According to r2SCAN, Hf2TiVAs2 (No. 115) has a volume of the unit cell (6 atoms) of 100.0 Å³. At the TM level, MnNi7 (No. 225) shows a volume of the unit cell (32 atoms) of 342.2 Å³ and a volume per atom of 10.70 Å³. According to r2SCAN, NaTa2Se4 (Imm2) has a volume of the unit cell of 322.1 Å³ and a number of formula units Z of 2. At the r2SCAN level, MgRhIrS4 (No. 74) shows a volume of the unit cell (Z = 4) of 520.2 Å³. According to PBE+D3(BJ), CrB-type CaSi has a volume of the unit cell (Z = 4) of 182.0 Å³. At the HSE06+D3(BJ) level, ScOBr (No. 12) shows a volume of the unit cell of 456.1 Å³ and a number of atoms in the cell of 24. According to r2SCAN, BaCuBiS3 (No. 11) has a volume of the unit cell of 303.7 Å³ and a number of atoms in the cell of 12. According to HSE06, Ca3Ta2O3S4 (No. 173) has a volume of the unit cell of 449.3 Å³ and a number of formula units Z of 2.